Task: estimate the G₀W₀@r²SCAN result for Cu12Pd3Si4 (I-43d) (start: r²SCAN).
Answer: τ_e at 2 eV (G₀W₀) 14.6 fs, electron inelastic mean free path λ at 2 eV in the G0W0 approximation 6.7 nm, inelastic lifetime τ of 2 eV holes in the G0W0 approximation 16.6 fs, G0W0 hole inelastic mean free path at 2 eV 0.9 nm and electron inelastic mean free path λ at 5 eV in the G0W0 approximation 1.6 nm

Task: estimate the G₀W₀@r²SCAN result for Tl3Hg (Pm-3m).
Answer: τ_e at 2 eV (G₀W₀) 6.0 fs, electron inelastic mean free path λ at 2 eV in the G0W0 approximation 8.0 nm, electron inelastic mean free path λ at 5 eV in the G0W0 approximation 2.1 nm, inelastic lifetime τ of 2 eV holes in the G0W0 approximation 4.5 fs and G0W0 hole inelastic mean free path at 2 eV 3.8 nm

Q: What does G₀W₀@r²SCAN give for Bi2MgNa2 (P4/nmm) (start: r²SCAN)?
A: The τ_e at 2 eV (G₀W₀) is 10.0 fs, the electron inelastic mean free path λ at 2 eV in the G0W0 approximation is 5.8 nm, the inelastic lifetime τ of 2 eV holes in the G0W0 approximation is 4.1 fs, the G0W0 hole inelastic mean free path at 2 eV is 2.2 nm and the electron inelastic mean free path λ at 5 eV in the G0W0 approximation is 2.3 nm.

Task: estimate the G₀W₀@r²SCAN result for Mo3Te3I (R-3) (start: r²SCAN).
Answer: τ_e at 2 eV (G₀W₀) 5.9 fs, electron inelastic mean free path λ at 2 eV in the G0W0 approximation 1.0 nm, inelastic lifetime τ of 2 eV holes in the G0W0 approximation 3.0 fs, G0W0 hole inelastic mean free path at 2 eV 0.5 nm and electron inelastic mean free path λ at 5 eV in the G0W0 approximation 0.7 nm

Task: estimate the G₀W₀@r²SCAN result for ZrHfN2 (P4/mmm).
Answer: τ_e at 2 eV (G₀W₀) 7.5 fs, electron inelastic mean free path λ at 2 eV in the G0W0 approximation 6.8 nm, electron inelastic mean free path λ at 5 eV in the G0W0 approximation 1.3 nm, inelastic lifetime τ of 2 eV holes in the G0W0 approximation 7.0 fs and G0W0 hole inelastic mean free path at 2 eV 6.8 nm